First-principles data

* Ga$_3$O$_3$(AsO$_4$) (space group R3m, #160): DFT-r2SCAN volume of the conventional unit cell (hexagonal axes, Z = 3) 381.2 Å³
* Cu$_2$Fe$_2$TeS$_3$ (space group C2, #5): DFT-r2SCAN volume of the conventional unit cell 316.2 Å³, number of formula units Z 2, volume per atom 19.76 Å³
* Be$_3$P$_2$ (space group I4$_1$/acd, #142): DFT-r2SCAN volume of the conventional unit cell 2115 Å³, number of formula units Z 32
* NbMo$_3$S$_8$ (space group P$\bar{6}$m2, #187): GFN1-xTB (tight binding) (remark: doubtful: it relaxed to a cell whose proportions differ from the given one's by over 8%) volume of the conventional unit cell 208.6 Å³, number of atoms in the cell 12
* B2 MgTl: RPBE volume of the conventional unit cell (Z = 1) 53.65 Å³, volume per atom 26.82 Å³
* Co2Sn (space group P63/mmc): DFT-PBEsol volume of the conventional unit cell 79.40 Å³, number of formula units Z 2
* hexagonal GaP: PBE+D3 volume of the conventional unit cell 83.61 Å³, number of formula units Z 2
* RbBaAg2Te4 (space group I4mm): DFT-r2SCAN volume of the conventional unit cell (Z = 2) 523.7 Å³, volume per atom 32.73 Å³